Simulation summary

## (B4P5H20)(BF4) [P1]
r²SCAN results
calculated band gap Eg: 5.96 eV

## c-Si, gadolinium on a lattice site
r²SCAN with HSE06 band edges results
non-4f unpaired-electron count for net charge +1: 0.00
non-4f unpaired-electron count for net charge 0: 1
non-4f unpaired-electron count for net charge -1: 0.00

## (100)-oriented HfP2Sc2 surface [P4/mbm, #127], thickness t = 13.8 Å
HSE06 results
workfunction: 3.91 eV

## MnAl2 [P6/mmm]
PBEsol results
remark: not the ground state
density of electronic states g(E) within roughly 0.2 eV on either side of the Fermi level: 0.630 states/eV per atom
Fermi velocity averaged over the Fermi surface: 3.283 10⁵ m/s
spin polarisation near the Fermi level: -13.41 %
highest spin moment of any atom: 1.698 μ_B

## Ba2BiBr [R-3m, #166], with the lattice vectors of Ba2BiI
DD-RSH-CAM results
calculated lowest direct bandgap: 1.756 eV

## MgS6SeZn6 [R3m, #160]
HSE06 results
calculated band gap Eg: 2.75 eV

## AuCu15Zn4 [P4/mmm, #123]
r²SCAN results
unscreened Drude plasma energy: 7.73 eV
minimum principal-axis bare plasma energy ħω_p,min: 7.13 eV
first (lowest) plasmon energy: 10.08 eV
Q_LSP (−ε′/ε″) at 633 nm: 2.9
solar energy absorption of an opaque layer: 17 %
luminous transmittance T_lum for a 10 nm thin film: 46 %

## CdNpO8Pa2 [I-4m2, #119]
r²SCAN results
electron eff. mass (ab plane): 16 m₀
electron mass parallel to the c-axis: 4.3 m₀

## Cu2PbY2 [Cmmm, #65]
r²SCAN results
bulk modulus: 73 GPa

## hexagonal O4PSm, at 300 kelvin
r²SCAN results
50% thermal conductivity accumulation frequency: 57 1/cm
90% thermal conductivity accumulation frequency: 172 1/cm

## Pd2Ti3V3 [R32, #155]
r²SCAN results
ρλ along the worst axis: 29.7 ×10⁻¹⁶ Ω m²

## zinc-blende InP [F-43m, #216], magnesium-on-indium substitution neighboring a magnesium-on-indium substitution
HSE06 results
remark: the host may rearrange around Mg_In–Mg_In(0)
charge-state transition level (0/2-) referenced to the VBM: 0.10 eV
charge-state transition level (0/2-) under the CBM: 1.25 eV

## Li4P2O7 [C2/c]
r²SCAN results
dNN(P–O): 1.51 Å
dNN(Li–O): 1.86 Å

## CuI3InLi [Cmcm, #63]
vdW-DF3-opt2 results
total magnetic moment per atom: 0.00 μB/atom

## MgRu2As2 [I4/mmm]
r²SCAN results
bulk modulus: 137 GPa

## Cu2InPt5 [Pbam, #55]
r²SCAN results
imaginary part of the dielectric constant due to interband transitions at 0.5 eV: 131
imaginary part of the dielectric constant due to interband transitions at 0.75 eV: 84
imaginary part of the dielectric constant due to interband transitions at 1 eV: 57
imaginary part of the dielectric constant due to interband transitions at 1.25 eV: 40
imaginary part of the dielectric constant due to interband transitions at 1.5 eV: 32
imaginary part of the dielectric constant due to interband transitions at 2 eV: 22